## powellite (CaMoO4), Tb_{Ca} center
r2SCAN with HSE06 band edges results
remark: further charges may be stable
ZPL energy for hole capture by the 0 charge state: 3.77 eV
reorganisation energy λ for hole capture by a centre of charge 0: 0.90 eV
average vibrational quantum for hole capture by a center of charge 0: 83 meV
lower bound on the Huang–Rhys factor S for hole capture in charge state 0: 10.8
classical hole capture barrier from the configuration coordinate diagram (initial charge 0): 2.29 eV
vertical emission energy for radiative hole capture by the 0 state: 2.87 eV

## monoclinic Ga4TiO8 (space group C2/m), Ti_{Ga} center, site 4i at 0.24 0 0.64
r2SCAN with HSE06 band edges results
remark: further charges may be stable
ZPL energy for hole capture by the 0 charge state: 3.57 eV
reorganisation energy λ for hole capture by a centre of charge 0: 0.85 eV
average vibrational quantum for hole capture by a center of charge 0: 77 meV
lower bound on the Huang–Rhys factor S for hole capture in charge state 0: 11.0
classical hole capture barrier from the configuration coordinate diagram (initial charge 0): 2.16 eV
vertical emission energy for radiative hole capture by the 0 state: 2.72 eV

## ScAlO3 perovskite, V_{Sc} center
r2SCAN with HSE06 band edges results
zero-phonon line for electron capture in charge state -2: 4.35 eV
reorganization energy for electron capture by the q = -2 defect: 1.14 eV
mean phonon energy E_ph for capture of an electron by the -2 charge state: 69 meV
S (Huang–Rhys, lower bound) for e⁻ capture at q = -2: 16.5
classical energy barrier to non-radiative electron capture by the defect in charge state -2: 2.28 eV
peak photon energy emitted if electron capture by the -2 charge state is radiative: 3.22 eV

## orthorhombic Si2(CN2)N2 (space group Aea2), Ru_{C} center
HSE06 hybrid DFT results
zero-phonon line for electron capture in charge state 0: 3.25 eV

## monoclinic InSbO4 (space group P21/c), Mg_{In} center
r2SCAN with HSE06 band edges results
remark: further charges may be stable
zero-phonon line for electron capture in charge state 0: 1.76 eV
reorganization energy for electron capture by the q = 0 defect: 1.02 eV
mean phonon energy E_ph for capture of an electron by the 0 charge state: 55 meV
S (Huang–Rhys, lower bound) for e⁻ capture at q = 0: 18.8
classical energy barrier to non-radiative electron capture by the defect in charge state 0: 0.13 eV
peak photon energy emitted if electron capture by the 0 charge state is radiative: 0.74 eV

## trigonal Y2ScN3 (space group P-3m1), C_{N} center, site 2d at 1/3 2/3 0.85
r2SCAN with HSE06 band edges results
ZPL energy for hole capture by the -1 charge state: 0.62 eV
reorganisation energy λ for hole capture by a centre of charge -1: 0.34 eV
average vibrational quantum for hole capture by a center of charge -1: 49 meV
lower bound on the Huang–Rhys factor S for hole capture in charge state -1: 6.9
classical hole capture barrier from the configuration coordinate diagram (initial charge -1): 0.06 eV

## monoclinic ZnP2, O_{P} center, site 4e at 0.08 0.74 0.89
DD-RSH-CAM results
ZPL energy for hole capture by the -1 charge state: 0.95 eV
reorganisation energy λ for hole capture by a centre of charge -1: 0.39 eV
average vibrational quantum for hole capture by a center of charge -1: 23 meV
lower bound on the Huang–Rhys factor S for hole capture in charge state -1: 17.3
classical hole capture barrier from the configuration coordinate diagram (initial charge -1): 0.20 eV
vertical emission energy for radiative hole capture by the -1 state: 0.56 eV

## hexagonal MoO3 (space group P63/m), C_{O} center, site 6h at 0.5 0.42 0.25
r2SCAN with HSE06 band edges results
ZPL energy for hole capture by the 0 charge state: 3.04 eV
reorganisation energy λ for hole capture by a centre of charge 0: 1.09 eV
average vibrational quantum for hole capture by a center of charge 0: 64 meV
classical hole capture barrier from the configuration coordinate diagram (initial charge 0): 0.86 eV
vertical emission energy for radiative hole capture by the 0 state: 1.94 eV
emission linewidth at room temperature for hole capture by the 0 charge state: 0.68 eV